Calculated properties

| crystal | space group | case | method | result |
|---|---|---|---|---|
| FeGe(BO3)2 | P-1 | at a temperature of 600 K | r²SCAN+U | cubic forces at classical thermal displacements percent of harmonic 17; four phonon percent of heat carrying phonons scattering 8; tunnelling percent of conductivity 6 |
| aluminium monoselenide (AlSe) | P6_3/mmc | at a temperature of 300 K | r²SCAN+rVV10 | cubic forces at classical thermal displacements percent of harmonic 17; four phonon percent of heat carrying phonons scattering 12; tunnelling percent of conductivity 0.00 |
| BaSeS3 | Pnma | at a temperature of 300 K | r²SCAN+rVV10 | cubic forces at classical thermal displacements percent of harmonic 19; four phonon percent of heat carrying phonons scattering 8; tunnelling percent of conductivity 12 |
| LaYV2O8 | I-4m2 | at 300 K | r2SCAN | cubic forces at classical thermal displacements percent of harmonic 14; four phonon percent of heat carrying phonons scattering 11; tunnelling percent of conductivity 7 |
| AgZnGaSe3 | Cm | at a temperature of 300 K | r²SCAN+rVV10 | cubic forces at classical thermal displacements percent of harmonic 22; four phonon percent of heat carrying phonons scattering 32; tunnelling percent of conductivity 5 |
| RbGd2CuSe4 | Cmcm | at a temperature of 600 K | r²SCAN+rVV10 | cubic forces at classical thermal displacements percent of harmonic 30; four phonon percent of heat carrying phonons scattering 20; tunnelling percent of conductivity 17 |
| Nb2PS10 | P2_12_12 | at a temperature of 300 K | r²SCAN+rVV10 | cubic forces at classical thermal displacements percent of harmonic 15; four phonon percent of heat carrying phonons scattering 10; tunnelling percent of conductivity 11 |
| SrLa2SnO6 | R-3 | at 300 K | r2SCAN | cubic forces at classical thermal displacements percent of harmonic 16; four phonon percent of heat carrying phonons scattering 7; tunnelling percent of conductivity 14 |
| SrIn2SnO6 | R-3 | at a temperature of 300 K | r2SCAN | cubic forces at classical thermal displacements percent of harmonic 16; four phonon percent of heat carrying phonons scattering 4; tunnelling percent of conductivity 2 |
| ZnBeSe2 | Cm | at 600 K | r2SCAN | cubic forces at classical thermal displacements percent of harmonic 26; four phonon percent of heat carrying phonons scattering 15; tunnelling percent of conductivity 2 |
| CrMoSiO6 | P4_2nm | at a temperature of 300 K | r²SCAN+U | cubic forces at classical thermal displacements percent of harmonic 12; four phonon percent of heat carrying phonons scattering 2; tunnelling percent of conductivity 1 |
| TiFeIrAl | F-43m | at a temperature of 600 K | r2SCAN | cubic forces at classical thermal displacements percent of harmonic 13; four phonon percent of heat carrying phonons scattering 5; tunnelling percent of conductivity 1 |
| LaZrSbO6 | P312 | at a temperature of 300 K | r2SCAN | cubic forces at classical thermal displacements percent of harmonic 14; four phonon percent of heat carrying phonons scattering 4; tunnelling percent of conductivity 4 |
| YAgTe2O8 | I-4 | at a temperature of 600 K | r2SCAN | cubic forces at classical thermal displacements percent of harmonic 23; four phonon percent of heat carrying phonons scattering 11; tunnelling percent of conductivity 39 |
| Ca6SeS5 | C2/m | at a temperature of 600 K | r2SCAN | cubic forces at classical thermal displacements percent of harmonic 25; four phonon percent of heat carrying phonons scattering 15 |
| Sr5CaO6 | C2/m | at a temperature of 300 K | r2SCAN | cubic forces at classical thermal displacements percent of harmonic 15; four phonon percent of heat carrying phonons scattering 7 |